Computed values

We ran r²SCAN+rVV10 on orthorhombic Zn₂PN₃ (100) grown on rhombohedral IGZO (11-20) and found that its work of separation is 1.16 J/m², its shortest distance across is 2.01 Å and its interface dipole is -0.169 eV.
When orthorhombic SrSn (010) grown on cubic niobium-germanium (110) is calculated with r²SCAN+rVV10, the work of separation is 1.70 J/m², the shortest distance across is 2.89 Å and the contact potential is -1.67 eV.